Simulation summary

## monoclinic Ga7BN8 [Cm, monoclinic], free holes
HSE06 + spin-orbit coupling results
highest power factor over relaxation time (300 K): 12 ×10¹⁰ W/(m K² s)
highest power factor over relaxation time (600 K): 38 ×10¹⁰ W/(m K² s)
highest power factor over relaxation time (900 K): 64 ×10¹⁰ W/(m K² s)